Calculated properties

| Crystal | Space group | System | Method | Remark | Result |
|---|---|---|---|---|---|
| glaserite-type K3LuV2O8 | - | hole-type charge carriers | r²SCAN+SOC | The holes are so heavy that they may hop rather than move in bands, which the calculation assumes | Seebeck coefficient at 900 K (doping 1e+18 per cm³) 914 μV/K; Seebeck coefficient at 900 K (doping 1e+19 per cm³) 716 μV/K; Seebeck coefficient at 900 K (doping 1e+20 per cm³) 517 μV/K; Seebeck coefficient at 900 K (doping 1e+21 per cm³) 321 μV/K |
| Na2Zn2O3 | P2_1/c, monoclinic | hole-type charge carriers | HSE06+SOC | - | Seebeck coefficient at 900 K (doping 1e+18 per cm³) 741 μV/K; Seebeck coefficient at 900 K (doping 1e+19 per cm³) 543 μV/K; Seebeck coefficient at 900 K (doping 1e+20 per cm³) 348 μV/K; Seebeck coefficient at 900 K (doping 1e+21 per cm³) 174 μV/K |
| 15R-ZnS | R3m | electrons | r²SCAN+SOC | - | Seebeck coefficient at 900 K (doping 1e+19 per cm³) -241 μV/K; Seebeck coefficient at 900 K (doping 1e+20 per cm³) -87 μV/K |
| Ca2ZnWN4 | Pmn21 | electrons | HSE06+SOC | - | Seebeck coefficient at 900 K (doping 1e+18 per cm³) -711 μV/K; Seebeck coefficient at 900 K (doping 1e+19 per cm³) -512 μV/K; Seebeck coefficient at 900 K (doping 1e+20 per cm³) -314 μV/K; Seebeck coefficient at 900 K (doping 1e+21 per cm³) -120 μV/K |
| SnTa2O6 | C2/m, monoclinic | hole-type charge carriers | HSE06+SOC | - | Seebeck coefficient at 900 K (doping 1e+18 per cm³) 771 μV/K; Seebeck coefficient at 900 K (doping 1e+19 per cm³) 573 μV/K; Seebeck coefficient at 900 K (doping 1e+20 per cm³) 375 μV/K; Seebeck coefficient at 900 K (doping 1e+21 per cm³) 180 μV/K |
| SrYAgSe2S | Cmcm, orthorhombic | electron carriers | r²SCAN+SOC | - | Seebeck coefficient at 900 K (doping 1e+18 per cm³) -608 μV/K; Seebeck coefficient at 900 K (doping 1e+19 per cm³) -410 μV/K; Seebeck coefficient at 900 K (doping 1e+20 per cm³) -222 μV/K; Seebeck coefficient at 900 K (doping 1e+21 per cm³) -80 μV/K |
| ZrTi2O6 | Cm, monoclinic | electron carriers | HSE06+SOC | - | Seebeck coefficient at 900 K (doping 1e+18 per cm³) -760 μV/K; Seebeck coefficient at 900 K (doping 1e+19 per cm³) -562 μV/K; Seebeck coefficient at 900 K (doping 1e+20 per cm³) -364 μV/K; Seebeck coefficient at 900 K (doping 1e+21 per cm³) -170 μV/K |
| Sc4In2O9 | P-3c1, trigonal | electron carriers | r²SCAN+SOC | - | Seebeck coefficient at 900 K (doping 1e+18 per cm³) -602 μV/K; Seebeck coefficient at 900 K (doping 1e+19 per cm³) -406 μV/K; Seebeck coefficient at 900 K (doping 1e+20 per cm³) -228 μV/K; Seebeck coefficient at 900 K (doping 1e+21 per cm³) -119 μV/K |
| Cu3TaTe2Se2 | Cmm2, orthorhombic | electron carriers | HSE06+SOC | - | Seebeck coefficient at 900 K (doping 1e+18 per cm³) -736 μV/K; Seebeck coefficient at 900 K (doping 1e+19 per cm³) -537 μV/K; Seebeck coefficient at 900 K (doping 1e+20 per cm³) -340 μV/K; Seebeck coefficient at 900 K (doping 1e+21 per cm³) -146 μV/K |
| Ag3CrO4F | P-43m, cubic | hole-type charge carriers | r²SCAN+SOC | The undoped crystal's own electrons and holes change the coefficient by 10 μV/K or more up to 10¹⁸ per cm³ at 900 K, and the second set's often at heavier doping and lower temperature too. Those values hang on the gap, and on giving electrons and holes the same relaxation time. r2SCAN usually makes a gap too narrow. HSE06 gives these bands a gap of 2.45 eV | Seebeck coefficient at 900 K (doping 1e+18 per cm³) 764 μV/K; Seebeck coefficient at 900 K (doping 1e+19 per cm³) 582 μV/K; Seebeck coefficient at 900 K (doping 1e+20 per cm³) 384 μV/K; Seebeck coefficient at 900 K (doping 1e+21 per cm³) 193 μV/K |
| AgAlGe2O6 | C2/c, monoclinic | electron carriers | HSE06+SOC | - | Seebeck coefficient at 900 K (doping 1e+18 per cm³) -523 μV/K; Seebeck coefficient at 900 K (doping 1e+19 per cm³) -326 μV/K; Seebeck coefficient at 900 K (doping 1e+20 per cm³) -146 μV/K |
| Ba2SrO3 | Fddd, orthorhombic | hole-type charge carriers | r²SCAN+SOC | - | Seebeck coefficient at 900 K (doping 1e+18 per cm³) 814 μV/K; Seebeck coefficient at 900 K (doping 1e+19 per cm³) 616 μV/K; Seebeck coefficient at 900 K (doping 1e+20 per cm³) 417 μV/K; Seebeck coefficient at 900 K (doping 1e+21 per cm³) 220 μV/K |
| ilmenite-type LiAsO3 | R-3 | holes | HSE06+SOC | - | Seebeck coefficient at 900 K (doping 1e+18 per cm³) 912 μV/K; Seebeck coefficient at 900 K (doping 1e+19 per cm³) 714 μV/K; Seebeck coefficient at 900 K (doping 1e+20 per cm³) 516 μV/K; Seebeck coefficient at 900 K (doping 1e+21 per cm³) 317 μV/K |
| Ba3Si4 | P4_2/mnm, tetragonal | hole-type charge carriers | r²SCAN+SOC | The undoped crystal's own electrons and holes change the coefficient by 10 μV/K or more up to 10¹⁹ per cm³ at 300 K, up to 10²⁰ at 600 K and up to 10²¹ at 900 K, and the second set's often at heavier doping and lower temperature too. Those values, of which some even have their sign reversed, hang on the gap, and on giving electrons and holes the same relaxation time. r2SCAN usually makes a gap too narrow. HSE06 gives these bands a gap of 0.33 eV | Seebeck coefficient at 900 K (doping 1e+18 per cm³) -128 μV/K; Seebeck coefficient at 900 K (doping 1e+19 per cm³) -124 μV/K; Seebeck coefficient at 900 K (doping 1e+20 per cm³) -80 μV/K; Seebeck coefficient at 900 K (doping 1e+21 per cm³) 104 μV/K |
| SrCaZnAsP | Cmc2_1, orthorhombic | electron carriers | r²SCAN+SOC | - | Seebeck coefficient at 900 K (doping 1e+18 per cm³) -554 μV/K; Seebeck coefficient at 900 K (doping 1e+19 per cm³) -362 μV/K; Seebeck coefficient at 900 K (doping 1e+20 per cm³) -181 μV/K; Seebeck coefficient at 900 K (doping 1e+21 per cm³) -77 μV/K |
| PbMgF6 | R-3, rhombohedral | electron carriers | HSE06+SOC | - | Seebeck coefficient at 900 K (doping 1e+18 per cm³) -614 μV/K; Seebeck coefficient at 900 K (doping 1e+19 per cm³) -416 μV/K; Seebeck coefficient at 900 K (doping 1e+20 per cm³) -225 μV/K; Seebeck coefficient at 900 K (doping 1e+21 per cm³) -76 μV/K |